Simulation summary

At the r2SCAN+rVV10 level, zinc-blende AlSb(100) with a tetragonal AlInAs2(100) [zincblende (110)] overlayer shows a shortest distance across of 2.40 Å and an interface dipole of -0.75 eV.
According to r2SCAN+rVV10, SiC(110) [F-43m] with a hexagonal MgB2(10-11) overlayer has a shortest distance across of 1.75 Å and an interface dipole of -0.84 eV.
At the r2SCAN+rVV10 level, cubic RbAu(100) with a cubic TiN(100) overlayer, fit 3 shows a shortest distance across of 2.71 Å and an interface dipole of -1.32 eV.
At the r2SCAN+rVV10 level, hexagonal InGaO3(0001) with a rhombohedral Sb(0001) overlayer shows a shortest distance across of 2.48 Å and an interface dipole of -0.07 eV.
At the r2SCAN+rVV10 level, trigonal Cs2PtC2(11-20) with a cubic ZrN(100) overlayer shows a shortest distance across of 2.70 Å and an interface dipole of 0.90 eV.
According to r2SCAN+rVV10, cubic GaSb(110) with a fcc Al(111) overlayer has a shortest distance across of 2.57 Å and an interface dipole of -0.23 eV.
According to r2SCAN+rVV10, cubic BaF2(110) with a hexagonal NbSe2(0001) overlayer has a shortest distance across of 3.17 Å and an interface dipole of 0.315 eV.
At the r2SCAN+rVV10 level, rhombohedral B6P(10-11) with a tetragonal Mo3B2(201) overlayer shows a shortest distance across of 1.90 Å and an interface dipole of -0.666 eV.
According to r2SCAN+rVV10, orthorhombic Cs2Se3(010) with a cubic ZrB12(100) overlayer has a shortest distance across of 2.09 Å and an interface dipole of 2.05 eV.
At the r2SCAN+rVV10 level, Fm-3m TbAs(100) on P21/c HfO2(111) shows a shortest distance across of 2.24 Å and an interface dipole of 0.0344 eV.
According to r2SCAN+rVV10, Fm-3m Al(110) on Fm-3m Li2Se(110), fit 3 has a shortest distance across of 2.59 Å and an interface dipole of 0.938 eV.
According to r2SCAN+rVV10, tetragonal Pd4S(001) with a tetragonal TaP(001) overlayer has a shortest distance across of 2.60 Å.
At the r2SCAN+rVV10 level, monoclinic Te2O5(100) with a tetragonal YSi2(103) overlayer shows a shortest distance across of 1.64 Å and an interface dipole of -2.01 eV.
At the r2SCAN+rVV10 level, cubic NiAl(110) with a tetragonal TaAs(001) overlayer shows a shortest distance across of 2.50 Å and a contact potential of -0.547 eV.
According to r2SCAN+rVV10, rhombohedral Ti2O3(0001) with a trigonal NiTe2(0001) overlayer has a shortest distance across of 2.64 Å.
According to r2SCAN+rVV10, SnSe(100) [Pnma] with a fcc Au(111) overlayer has a shortest distance across of 2.76 Å and an interface dipole of 0.932 eV.
According to r2SCAN+rVV10, Fm-3m TbAs(100) on P63/mmc Al5C3N(0001) has a shortest distance across of 2.62 Å and an interface dipole of 0.21 eV.
According to r2SCAN+rVV10, tetragonal BaCu2O2(001) with a tetragonal TaAs(001) overlayer has a shortest distance across of 1.82 Å and an interface dipole of 3.11 eV.
According to r2SCAN+rVV10, hexagonal WS2(0001) with a bcc Nb(110) overlayer has a shortest distance across of 2.49 Å and an interface dipole of 0.18 eV.
At the r2SCAN+rVV10 level, cubic BAs(110) with a hexagonal WC(10-10) overlayer shows a shortest distance across of 1.60 Å and an interface dipole of 1.16 eV.
According to r2SCAN+rVV10, tetragonal BaSrTi2O6(110) [perovskite (100)] with a cubic C(100) overlayer has a shortest distance across of 1.41 Å.
At the r2SCAN+rVV10 level, half-Heusler HoNiSb(100) with a hexagonal WC(10-10) overlayer shows a shortest distance across of 1.95 Å and an interface dipole of 1.73 eV.
According to r2SCAN+rVV10, cubic ZnS(110) with a tetragonal Hf2Si(101) overlayer has a shortest distance across of 2.42 Å and an interface dipole of -1.23 eV.
According to r2SCAN+rVV10, orthorhombic YF3(010) with a 413 MAX phase AlTi4N3(0001) overlayer has a shortest distance across of 2.06 Å and an interface dipole of 1.41 eV.